BiInNa$_2$S$_4$ [P2/m] | r2SCAN+rVV10+SOC | cell volume V: 177.4 Å³ | number of formula units Z: 1 | volume per atom: 22.18 Å³
AlB2-type MnB2 [P6/mmm] | HISS | cell volume V (3 atoms): 25.43 Å³ | volume per atom: 8.478 Å³
In8As5Sb3 [Pm] | PET-MAD-S 1.6 (machine-learned potential) | unit-cell volume: 492.3 Å³ | number of atoms in the cell: 16 | volume per atom: 30.77 Å³
O$_8$SnTi$_3$ [Immm] | HSE06 | volume of the conventional unit cell (Z = 2): 257.6 Å³
BrClMn [Pmmn] | r2SCAN+rVV10 | unit cell volume: 165.4 Å³ | number of atoms in the cell: 6
AlAs$_3$GaIn [P3m1] | PET-MAD-S 1.6+D3(BJ) (machine-learned potential) | conventional cell volume (Z = 1): 145.9 Å³
AgAl$_5$ [P1] | MS-B86bl | volume of the conventional unit cell: 100.4 Å³ | number of formula units Z: 1
CLu$_2$N$_2$O$_2$ [P$\bar{3}$m1] | PBEsol | unit cell volume (7 atoms): 90.93 Å³
Si$_2$TiZr [Pmc2$_1$] | PET-OMat-S (machine-learned potential) | unit cell volume (16 atoms): 262.4 Å³
CrV$_3$W$_3$ [P$\bar{1}$] | r2SCAN | unit cell volume: 197.7 Å³ | number of formula units Z: 2
CaClNSr [P$\bar{6}$m2] | PET-MAD-S 1.6 (machine-learned potential) | volume of the conventional unit cell (8 atoms): 168.8 Å³
Na$_3$Se$_4$Ta [I$\bar{4}$2m] | PBEsol | unit cell volume (16 atoms): 509.2 Å³
Sb$_2$Sr [P2$_1$/m] | PBEsol | volume of the unit cell (Z = 2): 181.9 Å³ | volume per atom: 30.32 Å³
Mg4LaSi3 [P4/mmm] | HSE06 | volume of the unit cell: 170.2 Å³ | number of atoms in the cell: 8 | volume per atom: 21.28 Å³
karelianite (vanadium sesquioxide) | PBEsol | unit cell volume (hexagonal axes): 281.9 Å³ | number of formula units Z: 6
Ac$_2$GeI$_2$ [R$\bar{3}$m] | r2SCAN+rVV10 | unit cell volume (hexagonal axes): 618.4 Å³ | number of atoms in the cell: 15